SrIn2NpBr8 [P2/m] / r2SCAN+rVV10 / b-axis electron effective mass: 18 m0 / electron effective mass m* along a direction tilted 2° from the reciprocal axis a*: 25 m0
monoclinic Na2TlPuCl8 [P2/m] / r2SCAN+rVV10 / effective mass mn* for electrons 2° away from [101]: 0.62 m0 / b-axis electron effective mass: 0.68 m0 / me* along [10−1]: 3.0 m0
monoclinic RbLiPbBr4 [P21/m] / r2SCAN+rVV10 / b-axis electron effective mass: 0.65 m0 / electron mass 8° off the c-axis: 2.7 m0 / electron effective mass m* along a direction tilted 8° from the reciprocal axis a*: 12 m0
KNaSn2F6 [R3] / DFT-r2SCAN / in-plane electron effective mass m*ab: 0.75 m0 / me*[001]: 0.79 m0
monoclinic NiMnP2O7 [C2] / r2SCAN+U / electron m* at 31° relative to the a axis: 4.3 m0
tetragonal LaCuTa2O7Br [P4/mmm] / DFT-r2SCAN / in-plane electron effective mass m*ab: 1.2 m0 / me*[001]: 4.7 m0
triclinic C14H34B18CoOS4 [P1] / r2SCAN+rVV10 / electron effective mass me* along the a direction: 1.8 m0
monoclinic RbSrZnBr5 [C2/c] / r2SCAN+rVV10 / b-axis electron effective mass: 0.39 m0 / electron effective mass m* along a direction tilted 13° from the reciprocal axis a*: 0.40 m0 / electron mass 13° off the c-axis: 0.45 m0